First-principles data

compound & space group & theory & ambipolar charge-carrier mobility (μ$_{amb}$) [cm²/(V s)] \\
\hline
Sc2TeSe2 & Immm & PBEsol, with HSE06's band energies & 120 \\